Calculated properties

Formula, Space group, Method, Remark, Result
AgTa₀.₅Nb₀.₅O₃/PbGeO₃ grown on PbGeO₃(001), -, a dielectric-dependent hybrid + SOC, this method failed a lab check: barrier for electrons, electron barrier from AgTa₀.₅Nb₀.₅O₃ into PbGeO₃ -1.691 eV
Sc₂CoZn, "Cmcm, orthorhombic", r2SCAN, -, imaginary part of the interband dielectric function at 0.5 eV 65; imaginary part of the interband dielectric function at 0.75 eV 31; imaginary part of the interband dielectric function at 1 eV 18; imaginary part of the interband dielectric function at 1.25 eV 11; imaginary part of the interband dielectric function at 1.5 eV 9.8; imaginary part of the interband dielectric function at 2 eV 13
PoAlGaSe₄, "I4̄, tetragonal", r2SCAN, -, ε_s 14
GdB₂O₄(OH), "P2₁/c, monoclinic", r2SCAN, -, weighted surface energy of the Wulff shape 0.62 J/m²; fractional area of the dominant set of symmetry-equivalent faces on the Wulff polyhedron 24 %; flatness of the equilibrium crystal shape 1.24; energy of formation of a 5 nm nanocrystal -2.575 eV atom⁻¹